Calculated properties

We ran DFT (r2SCAN) on Ti₃Mn₂ (P4/mmm) and found that its hull distance is 25 meV/atom, its crystal binding energy relative to isolated atoms is 4.18 eV/atom, its DOS at the Fermi level is 1.00 per eV per atom, its unrenormalised electronic heat capacity coefficient is 11.80 mJ/(mol K²) and its volumetric mass density is 5.84 g cm⁻³. When Zr₄RuCu₃ (P4/mmm) is calculated with DFT (r2SCAN), the hull distance is 56 meV/atom, the crystal binding energy relative to isolated atoms is 5.34 eV/atom, the DOS at the Fermi level is 0.94 per eV per atom, the unrenormalised electronic heat capacity coefficient is 17.76 mJ/(mol K²) and the volumetric mass density is 7.89 g cm⁻³. We ran DFT (r2SCAN) on CmRuCu (Imma) and found that its hull distance is 0.0 meV/atom, its crystal binding energy relative to isolated atoms is 4.88 eV/atom, its DOS at the Fermi level is 0.67 per eV per atom, its unrenormalised electronic heat capacity coefficient is 1.90 ×10⁻⁴ k_B/K per atom, its volumetric mass density is 13.26 g cm⁻³ and its net magnetisation is 0.00 μB per formula unit. When Pd3Ga7 with In on 4 of 14 Ga sites is calculated with DFT (r2SCAN), the relative volume change upon formation from the pure elements is -6.10 %, the enthalpy of formation is -0.421 eV/atom and the energy with respect to the most stable combination of other phases is 0.012 eV/atom. When Ta₃TiC₂Ge₂ (P3m1) is calculated with PBEsol+DMFT, the linear specific heat coefficient γ is 9.784 mJ/(mol K²). We ran r²SCAN+U on YCoF₅ (C2/c) and found that its S_vib(50 K) is 15.4 J/(mol K), its S_vib(100 K) is 53.2 J/(mol K), its S_vib(200 K) is 126.7 J/(mol K), its S_vib(298 K) is 182.7 J/(mol K), its S_vib(600 K) is 295.4 J/(mol K) and its S_vib(1000 K) is 382.2 J/(mol K). We ran r²SCAN+rVV10 on VMo₂Te₄Se₂ (P3m1) and found that its hull distance is 74 meV/atom, its crystal binding energy relative to isolated atoms is 4.06 eV/atom, its DOS at the Fermi level is 0.19 per eV per atom, its unrenormalised electronic heat capacity coefficient is 3.96 mJ/(mol K²), its volumetric mass density is 6.81 g cm⁻³ and its heat of formation with spin-orbit effects included is -0.455 eV/atom. We ran PBEsol+DMFT on CoPdSn₄ (P4/mmm) and found that its linear specific heat coefficient γ is 8.442 mJ/(mol K²). We ran DFT (r2SCAN) on amorphous Zr73Al27 (remark: a learned potential made the glass) and found that its DOS at the Fermi level is 0.93 per eV per atom and its bare Sommerfeld coefficient is 2.6 ×10⁻⁴ k_B/K per atom. We ran r²SCAN+rVV10 on SrAgBiSe₃ (P2₁/m) and found that its isochoric molar heat capacity at 50 K is 77.4 J/(mol K), its isochoric molar heat capacity at 100 K is 122.4 J/(mol K), its isochoric molar heat capacity at 200 K is 142.2 J/(mol K), its isochoric molar heat capacity at 298 K is 146.4 J/(mol K), its isochoric molar heat capacity at 600 K is 148.8 J/(mol K) and its isochoric molar heat capacity at 1000 K is 149.4 J/(mol K). We ran DFT (r2SCAN) on TiS (titanium monosulfide) (I4₁md) and found that its hull distance is 9 meV/atom, its crystal binding energy relative to isolated atoms is 5.46 eV/atom, its DOS at the Fermi level is 0.05 per eV per atom, its unrenormalised electronic heat capacity coefficient is 0.24 mJ/(mol K²) and its volumetric mass density is 4.48 g cm⁻³. Experimentally, TiS (P63/mmc) has a density of 4.46 g/cm³. We ran DFT (r2SCAN) on NiSn with copper occupying 2 out of 10 nickel sites and antimony occupying 4 out of 10 tin sites and found that its relative volume change upon formation from the pure elements is -13.19 %, its enthalpy of formation is -0.2380 eV/atom and its energy with respect to the most stable combination of other phases is -0.0158 eV/atom.